L21 FeCo2Ga | mBEEF | volume of the unit cell (16 atoms): 181.0 Å³
SnGe2S4O2 [P1, triclinic] | PBEsol | volume of the unit cell (Z = 1): 192.2 Å³ | volume per atom: 21.35 Å³
lanthanum iridium oxide La3IrO7 [Cmcm, orthorhombic] | r2SCAN | volume of the unit cell (44 atoms): 638.4 Å³
intermetallic CoNb6 [I4/mmm, tetragonal] | r2SCAN | volume of the unit cell: 235.6 Å³ | number of formula units Z: 2 | volume per atom: 16.83 Å³